Simulation summary

Q: What does r²SCANh give for monoclinic B2 Cu2 S1 Se3 (C2, No. 5)?
A: The high-frequency dielectric constant is 7.87, the lowest zone-center optical phonon frequency is 79 cm^-1 and the highest optical phonon frequency for q → 0 including the nonanalytic term is 649 cm^-1.

Q: What does PBEsol+U give for orthorhombic Gd3 O7 Ru1 (Cmcm, No. 63) (remark: has imaginary modes)?
A: The high-frequency dielectric constant is 7.02, the n is 2.65, the birefringence magnitude is 0.081, the reflectivity below the band gap is 0.204, the electronic contribution to the polarizability is 22.5 Å³ per formula unit and the highest polar LO phonon frequency is 708 cm^-1.

Task: estimate the HSE06 hybrid DFT result for Ca2NbMoO6 (C2/m).
Answer: high-frequency dielectric constant 5.53, n 2.35, birefringence magnitude 0.077, reflectivity below the band gap 0.163 and electronic contribution to the polarizability 17.8 Å³ per formula unit

Experimentally, Ge2ON2 (phase not stated) has a refractive index of 1.8 (film, GeO2 layer nitrided by long ammonia anneal).
Q: What does r2SCAN meta-GGA give for Ge2ON2 (Imm2)?
A: The high-frequency dielectric constant is 3.87, the vibrational part of the static dielectric constant is 3.43, the n is 1.97, the birefringence magnitude is 0.143, the reflectivity below the band gap is 0.106 and the electronic contribution to the polarizability is 8.04 Å³ per formula unit.